First-principles data

Q: What does the study of doping limits (r2SCAN+rVV10, against HSE06's band edges) give for AgZn₂GaS₄ (I4̄2m)?
A: The n-type doping limit below the conduction-band bottom is 0.93 eV and the p-type doping limit above the valence-band top is 0.65 eV.

Task: estimate the r²SCAN result for LaYO2Te (I4mm).
Answer: rms displacement along one axis at 298 K (La) 0.076 Å, rms displacement along one axis at 298 K (Y) 0.079 Å, rms displacement along one axis at 298 K (O) 0.084 Å and rms displacement along one axis at 298 K (Te) 0.106 Å

Task: estimate the r²SCAN result for Nb₅Ir (Cmmm).
Answer: permittivity at 633 nm (ε1) -4.9 and permittivity at 633 nm (ε2) 36

Q: What does r2SCAN+U+rVV10 give for molybdenum(IV) fluoride (MoF₄) (P1)?
A: The energy above hull is 22 meV/atom and the density is 4.63 g/cm³.

Q: What does r2SCAN+rVV10 give for Na₂TmYTe₄ (P2/m) (remark: 4f levels left out)?
A: The energy above hull is 1 meV/atom, the density is 5.51 g/cm³ and the formation energy with spin-orbit coupling is -1.547 eV/atom.

Task: estimate the PBEsol result for Mg₂ZrTiO₆ (C2/m).
Answer: volume 11 Å³ per atom

Task: estimate the r²SCAN result for Ta substituting for Si (Ta_Si) in melt-quenched amorphous Si₂N₂O (mean over sites, Fermi level at the valence band's top, against bcc Ta and Si) (remark: the same calculation in HSE06 failed its lab check in oxides; a learned potential made the glass).
Answer: formation energy (charge +1) -0.39 eV, formation energy (charge 0) 1.48 eV and formation energy (charge -1) 3.98 eV

Task: estimate the r2SCAN+rVV10 with HSE06 band edges result for Er on Pb's site in rock-salt PbSe (Fm-3m) (in the growth that favours it most) (remark: further charges may be stable).
Answer: formation energy with Fermi level in mid gap -0.17 eV

Task: estimate the r²SCAN result for RhZn₃ (I4/mmm).
Answer: mean Bader basin volume (Rh) 17.6 Å³ and mean Bader basin volume (Zn) 12.1 Å³

Task: estimate the r2SCAN+rVV10 result for RbLiPuCl₅ (C2/c).
Answer: electron mass (at 2° from c) 9.7 m_e

Task: estimate the r2SCAN+rVV10 and r2SCAN result for AgTaO(SeO3)2 (Cmcm).
Answer: hole Frohlich coupling 8.36 and mean longitudinal polar phonon 56 meV

Q: What does r²SCAN give for Ba₂Pd₄Sn₃ (Cmce)?
A: The width of hyperbolic range is 0.00 eV and the mean interband ε2 from 800 to 2500 nm is 36.

Task: estimate the r2SCAN, against HSE06's band edges result for an interstitial H atom (Hᵢ) in lanthanum gallium garnet (La₃Ga₅O₁₂) (Ia3̄d).
Answer: defect's donor level, below the conduction-band bottom 0.92 eV, defect's acceptor level, above the valence-band top 3.85 eV, defect's deepest level, from the nearer band edge 0.92 eV and formation energy of interstitial H⁺ at the valence-band top, from H2 gas -2.10 eV

Task: estimate the r²SCAN result for Mg3Pt12Sn (P4/mmm).
Answer: interband ε2 (0.5 eV) 67, interband ε2 (0.75 eV) 49, interband ε2 (1 eV) 36, interband ε2 (1.25 eV) 31, interband ε2 (1.5 eV) 32 and interband ε2 (2 eV) 34

Task: estimate the r2SCAN+D3(BJ) result for InSbSe₃ (Cmc2₁) (+3% uniaxial strain along [100]) (remark: without LO-TO splitting).
Answer: top optical phonon 220 cm⁻¹

Q: What does r2SCAN with HSE06 band edges give for the As vacancy (V_As) in marrite (AgPbAsS₃)?
A: The transition level above valence band (+2/+1) is 0.16 eV, the transition level below conduction band (+2/+1) is 1.93 eV, the transition level above valence band (+1/-1) is 1.12 eV, the transition level below conduction band (+1/-1) is 0.97 eV, the transition level above valence band (-1/-3) is 1.24 eV and the transition level below conduction band (-1/-3) is 0.85 eV.